First-principles data

Task: estimate the r²SCAN result for ZrNbN (space group P4/nmm).
Answer: formation energy from the elements -1.27 eV/atom

Q: What does r²SCAN give for RbBa(NH2)3 (space group C2/c)?
A: The K/G is 1.99, the compressional wave velocity is 3.16 km/s, the S-wave velocity V_S is 1.73 km/s, the average speed of sound is 1.93 km/s, the Θ_D is 240 K and the κ_min is 0.64 W/mK.

Task: estimate the r²SCAN result for NiAu3Sn6 (space group P21/c).
Answer: Ni 3d PDOS per atom integrated over occupied states 8.9, Ni 3d-band center vs. E_F (occupied states) -2.15 eV, Au 5d PDOS per atom integrated over occupied states 9.6, Au 5d-band center vs. E_F (occupied states) -5.20 eV, Sn 5s PDOS per atom integrated over occupied states 1.6 and Sn 5s-band center vs. E_F (occupied states) -7.15 eV

Q: What does r²SCAN+D3(BJ) give for HgGaF4 (space group #2) (remark: doubtful)?
A: The hole effective mass m_h* harmonically averaged over directions is 1.334 m₀.

Task: estimate the r²SCAN result for Y3Ir7Ga2 (space group R-3m).
Answer: average volume per atom 17.4 Å^3/atom

Task: estimate the r²SCAN+rVV10 result for amorphous (Nb2O5)0.379(HfO2)0.621 (remark: a learned potential made the glass).
Answer: Cahill-Watson-Pohl minimum thermal conductivity at T = 300 K 0.84 W/mK, glass-limit thermal conductivity from Cahill's formula for T ≫ Θ_D 0.91 W/mK, longitudinal acoustic (LA) sound velocity v_LA 4.49 km/s and transverse sound velocity v_t 2.44 km/s

Task: estimate the r²SCAN result for Sr2AgAu4Ge3 (space group #115).
Answer: DOS at the Fermi level 0.34 per eV per atom

Q: What does r²SCAN give for CuInSn4 (space group #15)?
A: The hyperbolic spectral bandwidth Δ(ħω) is 0.00 eV and the average interband ε₂ between 800 and 2500 nm is 94.

Task: estimate the r²SCAN result for YNi2Al5 (space group #139).
Answer: Drude plasma frequency 5.43 eV, v_F,rms 7.18 ×10⁵ m/s, figure of merit ρ_0λ 12.3 ×10⁻¹⁶ Ω m², minimum unscreened plasma frequency 4.42 eV, maximum plasma frequency 5.87 eV and resistivity–mean free path product along the best axis 10.5 ×10⁻¹⁶ Ω m²

Q: What does HSE06 + spin-orbit coupling give for the junction between AlAs0.0625Sb0.9375 and InAs0.6875Sb0.3125 grown on InAs(001)?
A: The conduction band offset (InAs0.6875Sb0.3125 relative to AlAs0.0625Sb0.9375) is -1.275 eV and the calculated bandgap of AlAs0.0625Sb0.9375 is 1.465 eV.

Q: What does strained cells' levels (r²SCAN, without spin-orbit coupling) give for Li2PbGeS4 (space group I-42m)?
A: The CBM deformation potential E_def is 0.7 eV.

Task: estimate the r²SCAN+rVV10 result for Y4Bi2PTe (space group #10).
Answer: elastic stiffness constant C46 19.6 GPa

Task: estimate the r²SCAN+rVV10 result for P63/mmc MoSe2(0001) on Cmce P(010).
Answer: work of separation per unit area 0.35 J m-2, minimum interfacial distance 3.50 Å and interface dipole Δ -0.06 eV

Task: estimate the r²SCAN+rVV10 shifted to the HSE06 gap result for Cu2PtBr6 (space group #148).
Answer: calculated absorption onset relative to the band gap 0.26 eV, direct optical absorption onset E_onset at 10 μm⁻¹ 1.93 eV, α_direct at λ = 589 nm 36 per μm and photovoltaic efficiency limit of a 0.5 μm film from direct optical transitions 21.2 %

Task: estimate the r²SCAN+rVV10 with HSE06 band edges result for Sr2ZnN2(001) covered by tetragonal GeO2(100).
Answer: valence band offset (GeO2 relative to Sr2ZnN2) -3.96 eV and conduction band offset (GeO2 relative to Sr2ZnN2) -1.84 eV

Q: What does r²SCAN give for K4Cu3F10 (space group #139)?
A: The magnetic moment is 0.18 Bohr magnetons per atom.

Q: What does r²SCAN+rVV10 give for C5H10Cl3MoO2 (space group P-1)?
A: The energy above the convex hull is 73 meV per atom, the cohesive energy per atom is 4.26 eV/atom and the D_calc is 2.04 g/cc.

Task: estimate the r²SCAN+rVV10 with HSE06 band edges result for the hydrogen interstitial (H_i) in Sr2MgAs2 (space group #36).
Answer: (1+/1-) transition level above the valence band 0.83 eV and (1+/1-) transition level below the conduction band 1.02 eV

Q: What does PBEsol give for VP2 (space group #12) (uniaxially strained by +1.6% along [001], zero transverse strain)?
A: The electronic DOS in a window of about ±0.2 eV centered on the Fermi energy is 0.195 states/eV per atom, the ΔE vs. the undeformed cell is 3.734 meV per atom and the σ_uniaxial (tensile > 0) is 5.476 GPa.

Q: What does r²SCAN give for TiMo7 (space group #166)?
A: The reflectance at 450 nm is 58 %, the reflectance at 550 nm is 60 %, the reflectance at 633 nm is 62 % and the reflectance at 650 nm is 63 %.

Task: estimate the r²SCAN+U result for ScCrAsO6 (space group P42nm).
Answer: electric field gradient V_zz at Sc 2.38 ×10²¹ V/m², Sc quadrupolar asymmetry parameter η_Q 0.52, absolute value of the nuclear quadrupole coupling constant of scandium 12.6 MHz, highest nuclear quadrupole resonance frequency of scandium 2.63 MHz, electric field gradient V_zz at Cr -9.01 ×10²¹ V/m² and Cr quadrupolar asymmetry parameter η_Q 0.16

Q: What does r²SCAN give for Y6Ag4AlGa (space group #12) (under biaxial strain of +2.4% in the (010) plane)?
A: The average volume per atom is 24.3 Å^3/atom.

Q: What does HSE06 give for Sr3CoMn2O9 (space group #12)?
A: The calculated energy gap for one spin direction is 2.14 eV.

Q: What does r²SCAN+U shifted to the HSE06 gap give for CuFe(PO4)2 (space group #11)?
A: The refractive index at 589 nm for light polarized at 29° to a is 1.78, the n_b(589 nm) is 2.26 and the refractive index at 589 nm at 35° to the c axis is 3.06.